{"formula": "NbC/Ge(111)", "xc": "r²SCAN", "interface energy [J/m²]": 0.88}
{"formula": "ErAs/BP(110)", "xc": "r²SCAN", "interface energy [J/m²]": 1.96}